Simulation summary

At the WC level, BaSrH₃Br (space group #12) shows a cell volume V (Z = 4) of 456.4 Å³. At the PET-OMat-S (machine-learned potential) level, MgCuAgZn₆ (space group #8) shows a unit-cell volume (Z = 2) of 275.4 Å³.